First-principles data

Within r2SCAN+U+rVV10, KTiVCl6 (C2/c) is found to have a per-atom electron population of the occupied K(3p) states of 6.0, a band center ε_3p − E_VBM of occupied K states of -13.24 eV, a per-atom electron population of the occupied Ti(3d) states of 2.4, a band center ε_3d − E_VBM of occupied Ti states of -3.02 eV, a per-atom electron population of the occupied V(3d) states of 3.6 and a band center ε_3d − E_VBM of occupied V states of -0.85 eV.
Within r2SCAN, HfWMn2 (P4/mmm) is found to have a per-atom electron population of the occupied Hf(5d) states of 3.2, a barycentre of the filled part of the Hf 5d band referenced to the Fermi energy of -2.53 eV, a per-atom electron population of the occupied W(5d) states of 4.9, a barycentre of the filled part of the W 5d band referenced to the Fermi energy of -3.29 eV, a per-atom electron population of the occupied Mn(3d) states of 6.0 and a barycentre of the filled part of the Mn 3d band referenced to the Fermi energy of -1.93 eV.
TiFeRhIn (F-43m) was studied in r2SCAN, where its per-atom electron population of the occupied In(5s) states equals 1.2, its barycentre of the filled part of the In 5s band referenced to the Fermi energy equals -6.67 eV, its per-atom electron population of the occupied In(5p) states equals 2.6 and its barycentre of the filled part of the In 5p band referenced to the Fermi energy equals -3.13 eV.
Within r2SCAN, LaNiZnSn2 (P4/nmm) is found to have a per-atom electron population of the occupied Zn(3d) states of 10, a barycentre of the filled part of the Zn 3d band referenced to the Fermi energy of -7.75 eV, a per-atom electron population of the occupied Sn(5s) states of 1.4, a barycentre of the filled part of the Sn 5s band referenced to the Fermi energy of -7.83 eV, a per-atom electron population of the occupied Sn(5p) states of 3.1 and a barycentre of the filled part of the Sn 5p band referenced to the Fermi energy of -2.97 eV.
Within r2SCAN, K2Be2Si6O15 (Cmc21) is found to have a per-atom electron population of the occupied K(3p) states of 6.0, a band center ε_3p − E_VBM of occupied K states of -11.05 eV, a per-atom electron population of the occupied Si(3p) states of 0.9, a band center ε_3p − E_VBM of occupied Si states of -4.78 eV, a per-atom electron population of the occupied O(2p) states of 5.2 and a band center ε_2p − E_VBM of occupied O states of -2.89 eV.
Within r2SCAN, ZnIn2 (Fm-3m) is found to have a per-atom electron population of the occupied Zn(3d) states of 9.9, a barycentre of the filled part of the Zn 3d band referenced to the Fermi energy of -7.87 eV, a per-atom electron population of the occupied In(5s) states of 1.3, a barycentre of the filled part of the In 5s band referenced to the Fermi energy of -5.29 eV, a per-atom electron population of the occupied In(5p) states of 2.2 and a barycentre of the filled part of the In 5p band referenced to the Fermi energy of -3.40 eV.
C18H14O3 (P-1) was studied in r2SCAN+rVV10, where its per-atom electron population of the occupied C(2p) states equals 2.7, its band center ε_2p − E_VBM of occupied C states equals -5.21 eV, its per-atom electron population of the occupied H(1s) states equals 0.7, its band center ε_1s − E_VBM of occupied H states equals -5.50 eV, its per-atom electron population of the occupied O(2p) states equals 4.4 and its band center ε_2p − E_VBM of occupied O states equals -4.59 eV.
Y4RhGa12 (Im-3m) was studied in r2SCAN, where its per-atom electron population of the occupied Ga(4p) states equals 2.0 and its barycentre of the filled part of the Ga 4p band referenced to the Fermi energy equals -3.27 eV.
Mg3AuIn (C2/m) was studied in r2SCAN, where its per-atom electron population of the occupied Au(5d) states equals 9.8, its barycentre of the filled part of the Au 5d band referenced to the Fermi energy equals -5.34 eV, its per-atom electron population of the occupied In(5s) states equals 1.6, its barycentre of the filled part of the In 5s band referenced to the Fermi energy equals -5.73 eV, its per-atom electron population of the occupied In(5p) states equals 3.3 and its barycentre of the filled part of the In 5p band referenced to the Fermi energy equals -2.57 eV.
Within r2SCAN, La9B3C6I5 (Pmmn) is found to have a per-atom electron population of the occupied La(5d) states of 2.0, a barycentre of the filled part of the La 5d band referenced to the Fermi energy of -3.22 eV, a per-atom electron population of the occupied La(4f) states of 0.2, a barycentre of the filled part of the La 4f band referenced to the Fermi energy of -2.84 eV, a per-atom electron population of the occupied B(2p) states of 2.2 and a per-atom electron population of the occupied C(2p) states of 3.1.
Within r2SCAN, Mn3Pd12Sb (P4/mmm) is found to have a per-atom electron population of the occupied Sb(5p) states of 3.0 and a barycentre of the filled part of the Sb 5p band referenced to the Fermi energy of -4.91 eV.
Within r2SCAN, Ba2IrAgZn6 (Fm-3m) is found to have a per-atom electron population of the occupied Zn(3d) states of 10 and a barycentre of the filled part of the Zn 3d band referenced to the Fermi energy of -7.47 eV.